At the r2SCAN+rVV10 shifted to the HSE06 gap level, Au4I3Cl (space group Cmm2) shows a long-wavelength refractive index of 2.53, an optical permittivity ε_opt of 6.40, an index of refraction n for 589 nm light of 2.74, a zero-frequency electronic birefringence Δn(0) of 0.048, a birefringence at a wavelength of 589 nm of 0.048 and an E_onset (direct absorption, α = 1/μm) of 2.82 eV. At the r2SCAN meta-GGA level, GaPd5Se (space group P4/mmm, No. 123) shows a plasma energy ħω_p of 3.28 eV, a r.m.s. Fermi speed of 3.36 ×10⁵ m/s, a ρ·λ of 17.5 ×10⁻¹⁶ Ω m², a lowest Drude plasma frequency of 3.27 eV, a maximum Drude plasma frequency of 3.28 eV and a product of resistivity and electron mean free path along the most favourable axis of 17.1 ×10⁻¹⁶ Ω m². According to r2SCAN meta-GGA, Pt3LaSi2 (space group C2/m, No. 12) has a 5d-projected local density of states at the Fermi level per eV per lanthanum atom of 0.62, a 4f-projected local density of states at the Fermi level per eV per lanthanum atom of 0.072, a 5d-projected local density of states at the Fermi level per eV per platinum atom of 0.30 and a 3p-projected local density of states at the Fermi level per eV per silicon atom of 0.35. At the r2SCAN+rVV10 level, cubic BaNbO3(100) covered by bcc Mo(100) shows an interface separation energy of 2.98 J/m2, a closest atomic contact across the interface of 2.14 Å and a contact potential difference of 1.48 eV. According to r2SCAN + SOC, hole carriers in Ta2O5 (tantalum pentoxide) (space group C2, No. 5) has a 600 K Seebeck coefficient when doped to 1e+18 carriers per cubic centimeter of 692 μV/K, a 600 K Seebeck coefficient when doped to 1e+19 carriers per cubic centimeter of 495 μV/K, a 600 K Seebeck coefficient when doped to 1e+20 carriers per cubic centimeter of 304 μV/K and a 600 K Seebeck coefficient when doped to 1e+21 carriers per cubic centimeter of 152 μV/K. According to DFT (PBEsol), SrPtGe2Si (space group I4mm) has a DOS near EF (about ±0.2 eV) of 0.330 states/eV per atom, an arithmetic mean of the Voigt and Reuss shear moduli of 43.62 GPa, a VRH-averaged elastic modulus E of 113.6 GPa, an elastic modulus C11 of 145.8 GPa, an elastic modulus C12 of 61.47 GPa and an elastic modulus C13 of 74.22 GPa. According to r2SCAN+rVV10, KIBrF (space group R3m, No. 160) has an electron DOS mass mde of 0.78 m₀, a Nc at 300 K of 1.7e+19 per cm³, a gap to the next-higher conduction band of 3.32 eV, a hole eff. mass of 2.6 m₀, a m*_DOS,h of 4.5 m₀ and an effective density of states in the valence band at 300 K of 2.4e+20 per cm³. According to r2SCAN meta-GGA, Cu4Ca2GeSi (space group P-3m1, No. 164) has an interband contribution to ε2 at 3 eV of 8.6 and an interband contribution to ε2 at 5 eV of 5.8. According to MACE-MPA-0 (machine-learned potential), ε-dititanium nitride (space group P4_2/mnm, No. 136) (-3% biaxial strain in the (110) plane, other dimensions held) has an E_strain of 40.22 meV/atom and a mean in-plane stress σ∥ (positive = tensile) of -18.95 GPa. At the MACE-MPA-0 (machine-learned potential) level, VMg2O4 (space group C2/m, No. 12) shows a bulk modulus of 122 GPa. At the r2SCAN with HSE06 band edges level, Al vacancy in In3AlO6 (space group R-3) (site 3a at 0 0 0, in the growth that favours it most) (remark: further charges may be stable) shows a formation energy for EF in the middle of the band gap of 6.46 eV. At the r2SCAN meta-GGA level, GaPt3La2Ge4 (space group P-4m2, No. 115) shows an electric field gradient asymmetry η at the lanthanum nucleus of 1, a La quadrupolar coupling magnitude of 20.7 MHz, a highest nuclear quadrupole resonance frequency of lanthanum of 3.96 MHz, a Vzz(Ga) of -7.65 ×10²¹ V/m² and an electric field gradient asymmetry η at the gallium nucleus of 0.00. According to r2SCAN+U, MoTlCs2F6 (space group Fm-3m, No. 225) has an occupation n_5p per Cs atom of 5.9, a VBM-referenced center of mass of the occupied Cs 5p partial DOS of -7.72 eV, an occupation n_6s per Tl atom of 1.8, a VBM-referenced center of mass of the occupied Tl 6s partial DOS of -3.11 eV, an occupation n_6p per Tl atom of 0.4 and a VBM-referenced center of mass of the occupied Tl 6p partial DOS of -5.31 eV. At the r2SCAN meta-GGA level, Ni3Ca (0001) (space group R-3m, No. 166) shows an E_vac − EF of 2.7 eV. According to r2SCAN meta-GGA, HfMg2B6 (space group P6/mmm, No. 191) has a plasma energy ħω_p (r2SCAN) of 4.89 eV, an electrical resistivity of a square nanowire 8 nm wide at 300 K (r2SCAN) of 17.8 μΩ·cm, a ρph(77 K) from Ziman's formula with r2SCAN of 0.23 μΩ·cm, a Drude relaxation time at 300 K (r2SCAN) of 19.6 fs, a temperature coefficient of the phonon-limited resistivity at 300 K of 0.612 % per K and a resistivity anisotropy ρ_max/ρ_min (r2SCAN) of 5.19. At the r2SCAN meta-GGA level, Ga3RuMg2 (space group Cmcm, No. 63) shows a 4d-projected local density of states at the Fermi level per eV per ruthenium atom of 1.33, a 4s-projected local density of states at the Fermi level per eV per gallium atom of 0.038 and a 4p-projected local density of states at the Fermi level per eV per gallium atom of 0.37. At the r2SCAN meta-GGA level, Rh3FeV2 (space group Cmmm, No. 65) shows a L* of 85, an a* coordinate in CIELAB color space of 0.00, a CIELAB b* (+ yellow, − blue) of 1 and a chroma (C*ab) of 1. According to r2SCAN meta-GGA, Y10Ge3Sb3 (space group P-62m, No. 189) has a V/N of 26 Å³ per atom. According to r2SCAN + SOC, electron carriers in CdMg3Te4 (space group P-4m2, No. 115) has a peak τ-scaled power factor σS²/τ at 300 K of 1.7 ×10¹⁰ W/(m K² s), a peak τ-scaled power factor σS²/τ at 600 K of 8.3 ×10¹⁰ W/(m K² s) and a peak τ-scaled power factor σS²/τ at 900 K of 24 ×10¹⁰ W/(m K² s). At the r2SCAN meta-GGA level, Mn2AsP (space group P-6m2, No. 187) shows a density of states at the Fermi level of 0.44 per eV per atom. At the r2SCAN+rVV10 with HSE06 band edges level, trigonal MgCl2(0001) on cubic AlAs(110) shows a valence band offset ΔEv (positive if lower in the substrate) of -3.24 eV and a conduction band offset ΔEc (positive if lower in the substrate) of 1.78 eV. At the r2SCAN+U level, NiPbF6 (space group R-3, No. 148) shows a theoretical min. direct gap of 2.29 eV and a theoretical E_gap with SO coupling of 2.29 eV. According to r2SCAN meta-GGA, CuPt-ordered GaInSb2 (11-20) (space group R3m, No. 160) (4.5 Å film) has a surface IP of 5.0 eV. According to HSE06 with r2SCAN's spin-orbit shift, the Bi2Te3/BiOBr vdW heterojunction has a theoretical band gap of the bottom layer of 3.08 eV.